Simulation summary

Sn6STe5 (space group P-3m1), -3% biaxial strain in the (10-10) plane; HSE06; energy relative to the unstrained structure 15.23 meV per atom; average in-plane stress (tensile positive) -2.422 GPa
Ta2Nb2CN3 (space group Amm2); MACE-MPA-0 (machine-learned potential); formation energy -0.87 eV atom⁻¹